1. orthorhombic CuPtRhS4 [Imma, no. 74]: r2SCAN E_coh with spin-orbit coupling 4.27 eV atom⁻¹
2. hexagonal OsB2 [P63/mmc, no. 194]: r2SCAN Tc using a Morel–Anderson pseudopotential μ* of 0.10 6.6 K, Tc using a Morel–Anderson pseudopotential μ* of 0.16 3.3 K
3. β-Si3N4 [P63/m], P on Si's site next to a vacancy of Si: r2SCAN (remark: the host may rearrange around P_Si–v_Si(-2); P_Si–v_Si can rearrange into a lower defect) (-3/-2) charge transition level above the VBM 2.24 eV
4. rock-salt TbBi: r2SCAN+rVV10 incompressibility 62 GPa